Task: estimate the r²SCAN+rVV10 with HSE06 band edges result for the Al_{Zn} defect in kesterite AgCuZnSnSe4.
Answer: transition level ε(0/+) measured from the VBM 0.78 eV and transition level ε(0/+) measured down from the CBM 0.01 eV